When the lanthanum cobalt aluminum oxide La2CoAlO6 [R-3, no. 148] is calculated with GGA-PBEsol, the conventional cell volume (hexagonal axes) is 322.0 Å³, the number of formula units Z is 3 and the volume per atom is 10.73 Å³.

We ran PBEsol+D3(BJ) on barium indate [Ima2, no. 46] and found that its conventional cell volume is 602.3 Å³, its number of formula units Z is 4 and its volume per atom is 16.73 Å³.

We ran r²SCAN+rVV10 on the mercury rhenium oxide Hg2ReO5 [P-1, no. 2] and found that its conventional cell volume is 554.6 Å³ and its number of atoms in the cell is 32.

We ran BLYP on ZrNb3C4 [Cmmm] and found that its conventional cell volume (16 atoms) is 193.5 Å³.

When the Y-Pt-In compound YPtIn2 [Cmcm, no. 63] is calculated with r²SCAN, the conventional cell volume is 351.8 Å³, the number of atoms in the cell is 16 and the volume per atom is 21.99 Å³.

When the Ta-Ti-Mo compound TaTi2Mo5 [I4/mmm, no. 139] is calculated with r²SCAN, the conventional cell volume (16 atoms) is 254.2 Å³.

When the Pt-Ni-Cu-Al compound PtNi3Cu2Al4 [P3m1, no. 156] is calculated with GGA-PBEsol, the conventional cell volume (10 atoms) is 135.9 Å³ and the volume per atom is 13.59 Å³.

When Ga2B5As2Sb5 [R3m, no. 160] is calculated with r²SCAN, the conventional cell volume (hexagonal axes) is 822.8 Å³ and the number of atoms in the cell is 42.

We ran r²SCAN+rVV10 on Ba2SrTeO6 [C2/m, no. 12] and found that its conventional cell volume is 314.0 Å³, its number of formula units Z is 2 and its volume per atom is 15.70 Å³.

When the Ti-Co-Cu compound Ti6CoCu5 [Cmm2, no. 35] is calculated with r²SCAN+rVV10, the conventional cell volume (24 atoms) is 331.1 Å³.

We ran PBE+D3(BJ) on ReWMo2S8 [P-6m2] and found that its conventional cell volume is 205.7 Å³, its number of formula units Z is 1 and its volume per atom is 17.15 Å³.

When ZrAg5 [P-62m] is calculated with r²SCAN, the conventional cell volume (6 atoms) is 107.9 Å³.